Q: What does rVV10 give for TiSn2Te6 (space group P-31m) (remark: doubtful: it relaxed to a cell whose proportions differ from the given one's by over 8%)?
A: The volume of the conventional unit cell is 287.1 Å³ and the number of formula units Z is 1.

Q: What does revPBE give for CdPbTe2 (space group P3m1)?
A: The volume of the conventional unit cell is 174.7 Å³, the number of atoms in the cell is 4 and the volume per atom is 43.68 Å³.

Q: What does r2SCAN give for HfHg2B (space group P-3m1)?
A: The volume of the conventional unit cell is 140.0 Å³ and the number of formula units Z is 2.

Task: estimate the EAM (force field) result for Ag5Pb (space group R32).
Answer: volume of the conventional unit cell (hexagonal axes, Z = 3) 346.7 Å³

Q: What does r2SCAN give for Li4HfTiO6 (space group C2)?
A: The volume of the conventional unit cell is 227.5 Å³ and the number of formula units Z is 2.

Q: What does r2SCAN+U give for CoInF5 (space group C2/c)?
A: The volume of the conventional unit cell (Z = 4) is 381.1 Å³.

Q: What does PET-OMat-S+D3(BJ) (machine-learned potential) give for orthorhombic perovskite cadmium metastannate?
A: The volume of the conventional unit cell (20 atoms) is 248.7 Å³.

Q: What does PET-MAD-S 1.6 (machine-learned potential) give for Hg3Zn3SSe5 (space group P3m1)?
A: The volume of the conventional unit cell (12 atoms) is 306.6 Å³.

Q: What does r2SCAN+D3(BJ)-ATM give for Sc2C (discandium carbide) (space group P-3m1)?
A: The volume of the conventional unit cell is 53.39 Å³, the number of atoms in the cell is 3 and the volume per atom is 17.80 Å³.

Task: estimate the PBEsol result for InAlN2 (space group R3m).
Answer: volume of the conventional unit cell (hexagonal axes, 12 atoms) 154.2 Å³

Q: What does PET-OMAD-S (machine-learned potential) give for NbW (space group P4/mmm)?
A: The volume of the conventional unit cell (Z = 4) is 132.3 Å³.

Task: estimate the rigid-ion Morse (force field) result for Mg2Zn3O5 (space group C2/m).
Answer: volume of the conventional unit cell 184.8 Å³ and number of atoms in the cell 20

Task: estimate the PBEsol result for Al2CO (aluminum monoxycarbide) (space group R-3m).
Answer: volume of the conventional unit cell (hexagonal axes, Z = 6) 238.8 Å³

Task: estimate the PET-OMat-S (machine-learned potential) result for LiY3 (space group P6_3/mmc).
Answer: volume of the conventional unit cell 238.4 Å³ and number of formula units Z 2

Task: estimate the r2SCAN result for PrNi2Bi2 (space group P4/nmm).
Answer: volume of the conventional unit cell 217.5 Å³ and number of atoms in the cell 10

Q: What does PBEsol give for Ta2MoCo8Ni (space group P3m1)?
A: The volume of the conventional unit cell is 139.4 Å³ and the number of atoms in the cell is 12.

Task: estimate the r2SCAN result for Li3Lu3Si2C (space group P-62m).
Answer: volume of the conventional unit cell (9 atoms) 151.5 Å³

Q: What does revTPSS give for Pb2O3 (space group P21/c)?
A: The volume of the conventional unit cell is 313.0 Å³, the number of atoms in the cell is 20 and the volume per atom is 15.65 Å³.

Q: What does r2SCAN give for Ca8Ir (space group Fm-3m)?
A: The volume of the conventional unit cell is 1414 Å³ and the number of atoms in the cell is 36.

Task: estimate the PBE+D4 result for In3GaP2As2 (space group Fmm2).
Answer: volume of the conventional unit cell 814.6 Å³ and number of atoms in the cell 32

Q: What does PBEsol give for Pb2ZrTiO6 (PZT 50/50) (space group Pmm2)?
A: The volume of the conventional unit cell is 135.8 Å³, the number of atoms in the cell is 10 and the volume per atom is 13.58 Å³.

Task: estimate the r2SCAN result for LaZn2Sb (space group P4/mmm).
Answer: volume of the conventional unit cell 95.67 Å³ and number of formula units Z 1

Q: What does PBEsol give for BaCaSn (space group Pnma)?
A: The volume of the conventional unit cell (12 atoms) is 438.9 Å³.

Q: What does r2SCAN give for YAg7O12 (space group Im-3)?
A: The volume of the conventional unit cell (Z = 2) is 477.0 Å³.

Task: estimate the r2SCAN+D3(BJ) result for LiTlO (space group C2/m).
Answer: volume of the conventional unit cell 190.8 Å³ and number of formula units Z 4

Q: What does PBEsol give for Hg2MoWO8 (space group C2)?
A: The volume of the conventional unit cell (24 atoms) is 325.9 Å³.

Q: What does PBEsol give for SnZn2O3 (space group P3m1)?
A: The volume of the conventional unit cell is 164.0 Å³ and the number of formula units Z is 2.

Q: What does PBEsol give for CeGaO3 (cerium gallate) (space group R-3c)?
A: The volume of the conventional unit cell (hexagonal axes, Z = 6) is 345.5 Å³ and the volume per atom is 11.52 Å³.

Q: What does rMS-RPBEl give for Ca3ScTi2O9 (space group P-3m1)?
A: The volume of the conventional unit cell is 188.6 Å³ and the number of atoms in the cell is 15.

Q: What does r2SCAN give for Tl8Al6Si6O24ClF (space group P23)?
A: The volume of the conventional unit cell (Z = 1) is 812.4 Å³ and the volume per atom is 17.66 Å³.

Q: What does LDA give for Pt2CdZn (space group Pmmm)?
A: The volume of the conventional unit cell is 60.41 Å³ and the number of formula units Z is 1.

Q: What does PBE give for Zn3Au (space group Fm-3m)?
A: The volume of the conventional unit cell (Z = 4) is 249.5 Å³ and the volume per atom is 15.60 Å³.